First-principles data

[DFT-r2SCAN] orthorhombic Nd3TaO7 [C222_1, orthorhombic] (remark: signs depend on the cell's orientation): electronic part of the linear electro-optic coefficient r41 = 0.04 pm/V, electronic part of the linear electro-optic coefficient r63 = 0.03 pm/V, electronic part of the linear electro-optic coefficient r52 = 0.04 pm/V